At the r2SCAN + spin-orbit coupling level, hole carriers in CaZnSi3O8 (space group P-1, triclinic) (remark: The holes are so heavy that they may hop rather than move in bands, which the calculation assumes) shows a Seebeck coefficient at 300 K and a carrier concentration of 1e+18 cm⁻³ of 724 μV/K, a Seebeck coefficient at 300 K and a carrier concentration of 1e+19 cm⁻³ of 526 μV/K, a Seebeck coefficient at 300 K and a carrier concentration of 1e+20 cm⁻³ of 328 μV/K and a Seebeck coefficient at 300 K and a carrier concentration of 1e+21 cm⁻³ of 134 μV/K.